Calculated properties

tetragonal Ir<sub>3</sub>Ti<sub>2</sub>Mg (P4/mmm)
functional: r²SCAN
formation energy: -0.86 eV per atom

cubic indium monosulfide (Fm-3m)
functional: LDA
remark: doubtful: it includes the strain energy of another functional's geometry
energy relative to the R-3m structure: 55.73 meV/atom

BaHfBi2 (R-3m), +2% biaxial strain in the (0001) plane, other dimensions held
functional: HSE06
lowest optical phonon at the zone centre (negative if imaginary): 64.92 cm⁻¹

triclinic arsenic oxytrifluoride (P1)
functional: r²SCAN+rVV10
elastic constant (C11): 90.4 GPa
elastic constant (C12): 8.9 GPa
elastic constant (C13): 30.5 GPa
elastic constant (C22): 35.7 GPa
elastic constant (C23): 2.7 GPa
elastic constant (C33): 27.3 GPa